Simulation summary

compound	space group	theory	result
Cs2TcClF5	I4mm	DFT-r2SCAN	total magnetic moment 0.00 μB/formula unit
PbMgNa2	P6_3/mmc, No. 194	DFT-r2SCAN	total spin moment 0.00 μB per formula unit